Calculated properties

TaWTiRu [F-43m]
functional: MACE-MPA-0 (machine-learned potential)
unit cell volume: 253.7 Å³
number of atoms in the cell: 16
volume per atom: 15.85 Å³

AgCuGeSe3 [Cm]
functional: SevenNet-l3i5 (machine-learned potential)
unit cell volume (Z = 2): 293.1 Å³

ZnS [P63mc]
functional: Stillinger-Weber (force field)
unit cell volume (Z = 16): 632.2 Å³

Sc5Si2Te2 [Cmce]
functional: PBEsol
unit cell volume: 740.9 Å³
number of formula units Z: 4
volume per atom: 20.58 Å³

L10 CoNi
functional: PBEsol
unit cell volume (Z = 1): 20.79 Å³

KLiTe [P4/nmm]
functional: r2SCAN+D3(BJ)
unit cell volume: 174.6 Å³
number of formula units Z: 2

LiMg2Zn [Fm-3m]
functional: PBE
unit cell volume: 290.2 Å³
number of formula units Z: 4

FrRb2TaTe4 [I-42m]
functional: r2SCAN+rVV10
unit cell volume (Z = 2): 707.0 Å³

ScMnRuSi2 [I-4m2]
functional: r2SCAN
unit cell volume: 153.2 Å³
number of atoms in the cell: 10

InAlAsSb [Pmm2]
functional: PW91
unit cell volume (4 atoms): 118.5 Å³
volume per atom: 29.61 Å³

ordered Hf0.25Ti0.75O2 [Immm]
functional: MACE-MPA-0 (machine-learned potential)
unit cell volume: 268.4 Å³
number of atoms in the cell: 24
volume per atom: 11.18 Å³

Al3TaO7 [Cmmm]
functional: PBE
unit cell volume: 235.9 Å³
number of atoms in the cell: 22

Pt2Co3Cu3 [C222]
functional: r2SCAN
unit cell volume (Z = 2): 199.9 Å³
volume per atom: 12.49 Å³

orthorhombic BaCu2S2
functional: r2SCAN+rVV10
unit cell volume: 378.8 Å³
number of atoms in the cell: 20

Co3Si4 [C2/m]
functional: PBEsol
unit cell volume: 171.3 Å³
number of formula units Z: 2

Zn3(PO4)2·8H2O [C2/m]
functional: r2SCAN+rVV10
unit cell volume: 579.4 Å³
number of formula units Z: 2

Ag2SnTe3 [Cc]
functional: r2SCAN
unit cell volume: 805.7 Å³
number of atoms in the cell: 24

MgLaNi2Si2 [P-3m1]
functional: PBEsol
unit cell volume (6 atoms): 99.47 Å³

AuBO2 [C2/c]
functional: r2SCAN+D3(BJ)
unit cell volume (16 atoms): 207.8 Å³
volume per atom: 12.99 Å³

Ti4N2O5 [I4cm]
functional: r2SCAN+D3(BJ)-ATM
unit cell volume (Z = 8): 851.5 Å³

Zr8Ni2AlGa [P422]
functional: N12
unit cell volume: 230.2 Å³
number of atoms in the cell: 12
volume per atom: 19.19 Å³

AlB2-type ScB2 [P6/mmm]
functional: PBEsol
unit cell volume (Z = 1): 29.57 Å³

NdCrO4 [I41/amd]
functional: PBE0
unit cell volume (24 atoms): 342.5 Å³

MgMoF8 [P-1]
functional: r2SCAN+rVV10
unit cell volume: 496.0 Å³
number of formula units Z: 4

La2YScO6 [P3m1]
functional: PBE
unit cell volume: 146.1 Å³
number of atoms in the cell: 10

GaAl2PAs2 [P3m1]
functional: LDA
unit cell volume (6 atoms): 129.4 Å³

Rb2CuVS4 [Fddd]
functional: PBEsol
unit cell volume (64 atoms): 1651 Å³

Hg4CdTeSe4 [I-4m2]
functional: r2SCAN+rVV10
unit cell volume (20 atoms): 599.6 Å³

D019 WIr3
functional: MACE-MPA-0 (machine-learned potential)
unit cell volume: 117.3 Å³
number of formula units Z: 2

Ge3Si3N8 [P-6]
functional: PBEsol
unit cell volume (14 atoms): 161.3 Å³

RbCsS [P4/nmm]
functional: r2SCAN
unit cell volume (6 atoms): 239.1 Å³

PbCu2Sc2O5 [P21/m]
functional: r2SCAN+rVV10
unit cell volume (Z = 2): 285.4 Å³